With r²SCAN, we obtain for orthorhombic Sn2Al2Y [Cmcm, orthorhombic] a computed E_g of 0.00 eV.
Calculations on trigonal SrNa2O2 [P-3m1, trigonal] with PBEsol+D3(BJ) yield a computed E_g of 2.89 eV.
Calculations on orthorhombic InGa3PBi3 [Amm2, orthorhombic] with r²SCAN+D4 yield a computed E_g of 0.00 eV.
With HISS, we obtain for tetragonal Co5USi3 [P4/mmm, tetragonal] a computed E_g of 0.00 eV.
Calculations on Na2AgCeBr8 [P-1] with HSE yield a computed E_g of 1.17 eV.
With DFT-LDA, we obtain for rhombohedral Hg3ZnS3Se [R3m, rhombohedral] a computed E_g of 0.00 eV.
With evGW0@r²SCAN, we obtain for tetragonal MnLiCsTe2 [I-4m2, tetragonal] (+0.8% biaxial strain in the (001) plane) (remark: not the ground state) a computed E_g of 2.95 eV.
Calculations on triclinic PbMgSeS [P1, triclinic] with HISS yield a computed E_g of 2.46 eV.